Crystal & Symmetry & Functional & Result \\
\hline
Mn2FeSn & Imm2 & r2SCAN meta-GGA & electrons per atom (filled shells, Mn 3d) 5.7; band centre from the Fermi level (filled shells, Mn 3d) -2.95 eV; electrons per atom (filled shells, Fe 3d) 6.8; band centre from the Fermi level (filled shells, Fe 3d) -2.52 eV; electrons per atom (filled shells, Sn 5s) 1.5; band centre from the Fermi level (filled shells, Sn 5s) -8.62 eV \\
Sc2HfTaC4 & P2/m & r2SCAN meta-GGA & electrons per atom (filled shells, Sc 3d) 1.8; electrons per atom (filled shells, Hf 5d) 2.8; electrons per atom (filled shells, Ta 5d) 3.5; electrons per atom (filled shells, C 2p) 3.3; band centre from the Fermi level (filled shells, C 2p) -2.18 eV \\
Sr2Au3Al4Sb & P-4m2 & r2SCAN meta-GGA & electrons per atom (filled shells, Au 5d) 9.6; band centre from the Fermi level (filled shells, Au 5d) -5.32 eV; electrons per atom (filled shells, Al 3p) 2.5; band centre from the Fermi level (filled shells, Al 3p) -3.10 eV; electrons per atom (filled shells, Sb 5s) 1.6; band centre from the Fermi level (filled shells, Sb 5s) -9.91 eV \\
VMoNi2 & P4/mmm & r2SCAN meta-GGA & electrons per atom (filled shells, V 3d) 3.9; band centre from the Fermi level (filled shells, V 3d) -2.16 eV; electrons per atom (filled shells, Mo 4d) 5.5; band centre from the Fermi level (filled shells, Mo 4d) -2.90 eV; electrons per atom (filled shells, Ni 3d) 8.8; band centre from the Fermi level (filled shells, Ni 3d) -2.44 eV \\
C24H36N2O4S2 & P-1 & r2SCAN+rVV10 & electrons per atom (filled shells, N 2p) 3.5; band centre from the valence band top (filled shells, N 2p) -4.00 eV; electrons per atom (filled shells, S 3p) 1.5; band centre from the valence band top (filled shells, S 3p) -6.97 eV \\
Hf2Cd & I4/mmm & r2SCAN meta-GGA & electrons per atom (filled shells, Hf 5d) 3.2; band centre from the Fermi level (filled shells, Hf 5d) -1.72 eV; electrons per atom (filled shells, Cd 4d) 9.9; band centre from the Fermi level (filled shells, Cd 4d) -8.98 eV \\
olivine LiFeAsO4 & Pnma & r2SCAN+U & electrons per atom (filled shells, Fe 3d) 6.2; band centre from the valence band top (filled shells, Fe 3d) -3.26 eV; electrons per atom (filled shells, As 4s) 0.5; band centre from the valence band top (filled shells, As 4s) -10.14 eV; electrons per atom (filled shells, As 4p) 1.2; band centre from the valence band top (filled shells, As 4p) -6.60 eV \\
MgMnGa2 & P4/mmm & r2SCAN meta-GGA & electrons per atom (filled shells, Mn 3d) 5.7; band centre from the Fermi level (filled shells, Mn 3d) -2.82 eV; electrons per atom (filled shells, Ga 4s) 1.3; band centre from the Fermi level (filled shells, Ga 4s) -6.56 eV; electrons per atom (filled shells, Ga 4p) 2.7; band centre from the Fermi level (filled shells, Ga 4p) -3.49 eV \\